Computed values

crystal  symmetry  theory  remark  total magnetic moment per formula unit [Bohr magnetons]
NpTe  Fm-3m, no. 225  GGA-PBEsol  other calculations of this phase find no net moment  4.47
CuAlS<sub>2</sub>  P2<sub>1</sub>, no. 4  HSE06 hybrid DFT  -  0.00